When MgCd3Se2S2 [Cmm2] (1 + 1 superlattice) is calculated with WC, the m_e* is 0.12 m0. We ran DFT-r2SCAN on ordered MnCo2Ge0.5Si0.5 [R-3m, rhombohedral] and found that its density ρ is 8.29 g/cm3, its ΔE vs. competing phases is 1 meV atom⁻¹, its E_coh is 4.62 eV per atom and its total density of states (TDOS) at E_F is 0.28 per eV per atom. When ordered Mg0.5Hg0.5Te [P-4m2, tetragonal] is calculated with DFT-HSE06, the calculated smallest valence-to-conduction band separation at the same k-point is 1.37 eV and the density ρ is 5.77 g/cm3. We ran r²SCAN on 10^19.34 cm⁻³ Be-doped BAs from growth at 900 °C and anion share 1 (remark: an upper limit) and found that its log10 of the compensating charge concentration in cm⁻³ is 12. We ran r²SCAN+rVV10 on Na2SnSe3 [C2/m, monoclinic] and found that its volume is 24.1 Å³/atom. When TaVN [P3m1, trigonal] is calculated with DFT-r2SCAN, the electronic density of states near the Fermi level (within about 0.2 eV) is 0.488 states/eV per atom, the average v_F is 4.716 10⁵ m/s, the Hill shear modulus is 132.3 GPa, the polycrystalline Young's modulus (Hill) is 340.7 GPa, the C11 is 480.1 GPa and the C12 is 127.2 GPa. When ordered CuBr0.75Cl0.25 [P-43m, cubic] is calculated with PBE+SOC, the calculated band gap E_g is 0.99 eV. When Ru2AlSi [Fm-3m, cubic] is calculated with DFT-PBEsol, the phonon contribution to the resistivity at room temperature along the best-conducting axis is 6.74 uOhm cm, the resistivity anisotropy ρ_max/ρ_min is 1.00 and the electrical resistivity of a square nanowire 8 nm wide at room temperature is 15.7 uOhm cm. When TaV4N5 [P-6m2] is calculated with PET-OMat-S (machine-learned potential), the lowest zone-center optical phonon frequency (negative if imaginary) is 110.7 cm⁻¹. When ordered Ge0.125Si0.875 [C2/m, monoclinic] (+0.75% (010) biaxial strain) is calculated with GFN1-xTB (tight binding), the calculated band gap E_g is 0.30 eV. When Sb substituting for Sn in SnMoS2Se2 [P3m1] (1 in 4) is calculated with PBE+D3(BJ), the electronic density of states near the Fermi level (within about 0.4 eV) is 0.229 states/eV per atom. We ran DFT-r2SCAN on Ti3In [Fm-3m, cubic] and found that its net magnetic moment μ is 0.62 Bohr magnetons per atom. We ran DFT-HSE06 on KInW2O8 [P-3m1, trigonal] and found that its calculated band gap E_g is 6.28 eV. We ran PBEsol+DMFT at 600 K on CaFeN2 [I-42d] (double counting: following, kelvin: 600) and found that its magnetic-ion share of the DMFT DOS at the gap edge where that share is smaller (0 if gapless or if a wide band sets the gap) is 0.0 % and its DMFT lasting moment m averaged over the Fe sites is 1.1 μ_B. We ran LAK on antifluorite Na2O (uniaxial [001] strain of -2%) and found that its strain energy is 1.635 meV atom⁻¹ and its uniaxial stress (tension positive) is -2.204 GPa. We ran r²SCAN+D4 on Ta2BSe2 [R-3m] and found that its formation energy per atom is -0.79 eV per atom. When LiSrBi [P63/mmc, hexagonal] is calculated with DFT-HSE06, the calculated band gap E_g is 1.16 eV. We ran DFT-r2SCAN on Li2MnSn [P4/nmm, tetragonal] and found that its formation energy per atom is -0.34 eV per atom. When HgFe2NbO6 [P-1, triclinic] is calculated with r²SCAN+U, the net magnetic moment μ is 0.00 Bohr magnetons per atom. When KMoO3 [Pm-3m] is calculated with DFT-PBEsol, the bandwidth W of the frontier d manifold is 3.94 eV, the dominant hopping parameter t for the frontier d bands is 0.433 eV, the frontier d-level spread is 0.00 eV, the constrained-RPA on-site interaction U for the frontier d manifold is 2.7 eV, the intra-atomic exchange parameter J_cRPA for the frontier d states is 0.28 eV and the U/W for the frontier d manifold in the constrained random-phase approximation is 0.68. We ran DFT-PBEsol on AlB2-type HfB2 [P6/mmm, hexagonal] and found that its ρ × λ parallel to the c axis is 24.54 10⁻¹⁶ Ω m². When Nb2CAs MAX phase is calculated with DFT-r2SCAN, the ρ(300 K) is 18.2 uOhm cm. Experimentally, Nb2CAs (P63/mmc) has a resistivity of 130 μΩ cm (211 MAX phase, 300 K). We ran DFT-r2SCAN on Gd2RhTl8 [P4/mmm, tetragonal] and found that its net magnetic moment μ is 0.00 Bohr magnetons per atom. We ran DFT-r2SCAN on TlCl [Cmcm, orthorhombic] and found that its formation energy per atom is -1.18 eV per atom. When TlCl (CsCl type, Pm-3m) is measured, the formation enthalpy is -204 kJ/mol. When rhombohedral SrUO4 is calculated with DD-RSH-CAM with spin-orbit coupling, the calculated band gap E_g is 4.44 eV. When Zr6CuAl [Fm-3m, cubic] is calculated with DFT-PBEsol, the volume is 19.8 Å³/atom. When BaYCuS3 [Cmcm, orthorhombic] is calculated with DFT-HSE06, the calculated band gap E_g is 2.15 eV. When ordered In0.5Ga0.5N [I-42d, tetragonal] is calculated with DFT-PBEsol, the Hill shear modulus is 75.46 GPa, the polycrystalline Young's modulus (Hill) is 195.4 GPa, the C11 is 220.4 GPa, the C12 is 130.0 GPa and the C13 is 131.1 GPa. When Ca2AsCl [R-3m] is calculated with PET-OMAD-S (machine-learned potential), the volume is 25.6 Å³/atom. When NaZrS2 [R-3m] is calculated with DFT-r2SCAN, the minimum ħω_p over polarizations is 1.28 eV, the solar absorption efficiency of a flat surface is 60 %, the −ε′/ε″ (633 nm) is 0.00, the reflectivity R(λ = 633 nm) is 7 %, the daylight transmittance at a film thickness of 10 nm is 91 % and the reflectance contrast between polarisations at 633 nm is 17 points. When Na2IrO4 [C2/c, monoclinic] is calculated with r²SCAN+rVV10, the net magnetic moment μ is 0.00 Bohr magnetons per atom. When zinc-blende AlP [F-43m] (at 8 GPa) is calculated with DFT-HSE06, the calculated band gap E_g is 2.21 eV. When AlP (F-43m) at ambient pressure is measured, the band gap is 2.45 eV (300 K, indirect).